DFT results

Mo₃VTe₈ (Pmm2), neutral vanadium interstitial, 24-atom supercell, elemental reference states
functional: r2SCAN+rVV10
energy of formation: 0.1 eV

Na₄MgSi₂Se₆ (C2), neutral Se monovacancy (VSe) (site 1 of 3), 26-atom supercell, elemental reference states
functional: r²SCAN
energy of formation: 2.9 eV

Mn2PtNi9 (Cmmm), neutral C interstitial, 24-atom cell, from the pure elements
functional: GGA-PBEsol
energy of formation: 0.4 eV

CuMg2N2 (I4/mmm), neutral Mg vacancy, Mg-rich
functional: r2SCAN+rVV10
energy of formation: 3.9 eV

garnet-type calcium scandium germanate, neutral O monovacancy (VO), O-rich growth conditions
functional: r²SCAN
energy of formation: 4.4 eV

Ta₅NbMo₆ (Immm), neutral Nb antisite on the Ta site (NbTa) (site 1 of 3), 24-atom supercell, elemental reference states
functional: PET-OMAD-S (machine-learned potential)
energy of formation: 0.1 eV

Cd₃ZnSn₂O₈ (Imm2), neutral Zn antisite on the Cd site (ZnCd) (6-fold site), 28-atom supercell, elemental reference states
functional: vdW-DF2
remark: doubtful: it includes the strain energy of another functional's geometry
energy of formation: -1.4 eV

ScIr₂NiB (P4/mmm), neutral Ni antisite on the Sc site (NiSc), 30-atom supercell, elemental reference states
functional: r²SCAN
remark: doubtful
energy of formation: 4.5 eV

Ir₃Ge₇ (Im3̄m), neutral Ir monovacancy (VIr), Ir-rich growth conditions
functional: r²SCAN
energy of formation: 3.5 eV

Ca8PdAu5 (I-4), neutral Ca interstitial, 28-atom cell, from the pure elements
functional: DFT-LDA
remark: doubtful: it includes the strain energy of another functional's geometry
energy of formation: 0.1 eV

WMo₃N₂ (P4̄m2), neutral W monovacancy (VW), 24-atom supercell, elemental reference states
functional: r2SCAN+SOC
remark: doubtful: it includes the strain energy of another functional's geometry
energy of formation: 0.7 eV

Ti₂Sn₂SSe₇ (P1), neutral Se monovacancy (VSe) (site 4 of 5), 36-atom supercell, elemental reference states
functional: r2SCAN+D3(BJ)
remark: doubtful: it includes the strain energy of another functional's geometry
energy of formation: 0.8 eV

Mg₂AuIn (P4/mmm), neutral Mg monovacancy (VMg), 32-atom supercell, elemental reference states
functional: GGA-PBEsol
energy of formation: 1.2 eV

ZrTi₃Sb₂P₂ (P3m1), neutral Sb antisite on the P site (SbP) (next to 6 Ti), 32-atom supercell, elemental reference states
functional: GGA-PBEsol
energy of formation: 2.3 eV

KTaS₅ (P2₁/c), neutral S monovacancy (VS) (site 5 of 10), 56-atom supercell, elemental reference states
functional: r2SCAN+SOC
remark: doubtful: it includes the strain energy of another functional's geometry
energy of formation: 0.5 eV

rock-salt AgBr (Fm-3m), neutral Ag vacancy, 32-atom cell, Br-rich
functional: PET-OMat-S (machine-learned potential)
energy of formation: -0.9 eV